DFT (PBE) predicts that PtRuGeSi [Pmn21, #31] has a cell volume (Z = 2) of 120.8 Å³.